Simulation summary

YCl<sub>3</sub>·6H<sub>2</sub>O in P2/c | r2SCAN+rVV10 | modulus of rigidity (G) 11.4 GPa | Young's modulus (Y) 30.1 GPa | Poisson's coefficient ν 0.32 | mass per unit volume 2.14 g/cm3 | bulk modulus B 27.2 GPa | universal elastic anisotropy index 0.57
Co<sub>3</sub>Hf in Pm-3m | HSE06 hybrid DFT (remark: doubtful: the run may have ended in a false, metastable or unconverged electronic or spin state; without LO-TO splitting) | ω<sub>max</sub>(Γ) 235 cm⁻¹
Si<sub>3</sub>C in P-3m1, [11-20] axis strained by +3%, remaining dimensions unchanged | r2SCAN meta-GGA | ⟨d<sub>NN</sub>⟩ 2.031 Å | shortest C nearest-neighbour distance 1.921 Å | maximum first-shell C–neighbour separation r<sub>max</sub> 2.086 Å
Cu<sub>2</sub>Tl<sub>2</sub>NaF<sub>6</sub> in C2/m | HSE06 hybrid DFT | calculated direct gap E<sub>g</sub>^dir 0.51 eV
SnIn<sub>2</sub>LiSr in I4mm | r2SCAN meta-GGA | V/N 26.6 Å³/atom
VCuF<sub>6</sub> in P-1 | r2SCAN meta-GGA | total magnetic moment per atom 0.00 μB/atom
NaFeP2O8 in P-1 | r2SCAN+U | V/N 12.0 Å³/atom
HgCu<sub>2</sub>SiS<sub>4</sub> in I-42m | DFT (PBEsol) | electron band mass 0.13 m_e
Zn<sub>2</sub>CdMgTe<sub>4</sub> in I-42m, Cd-on-Zn antisite defect, defect formation energy minimized over growth conditions | r2SCAN+rVV10 with HSE06 band edges | formation energy with the Fermi level at midgap -0.03 eV
Sr3Hf2O7 in Ccce, holes | r2SCAN+SOC | absolute Seebeck coefficient S(T = 300 K) at doping level N = 1e+18 cm⁻³ 628 μV K⁻¹ | absolute Seebeck coefficient S(T = 300 K) at doping level N = 1e+19 cm⁻³ 431 μV K⁻¹ | absolute Seebeck coefficient S(T = 300 K) at doping level N = 1e+20 cm⁻³ 244 μV K⁻¹ | absolute Seebeck coefficient S(T = 300 K) at doping level N = 1e+21 cm⁻³ 108 μV K⁻¹
MgCd2Te3 in Cc | r2SCAN meta-GGA | r2SCAN electron-phonon coupling constant λ at a doping of 0.05 holes per atom 0.228 | Allen–Dynes log-average phonon frequency (0.05 holes/atom, r2SCAN) 6.3 meV | anisotropic T<sub>c</sub> at a doping of 0.05 holes per atom (r2SCAN) 0.0 K | r2SCAN superconducting transition temperature at a doping of 0.05 holes per atom 0.0 K
ZnPrSbO in P4/nmm | HSE06 hybrid DFT (remark: 4f levels left out) | calculated band gap 0.78 eV